Computed values

Q: What does r²SCAN+rVV10 give for monoclinic RbHCl (space group P2_1/c, monoclinic)?
A: The energy above the convex hull is 55 meV/atom, the cohesive energy is 2.96 eV atom⁻¹ and the theoretical density is 2.26 g/cc.

Task: estimate the HISS result for tetragonal Lu2NBi (space group P4/nmm, tetragonal) (4 GPa) (remark: doubtful: the k-points may have missed a band edge, or a crossing of bands).
Answer: calculated minimum direct energy gap 0.240 eV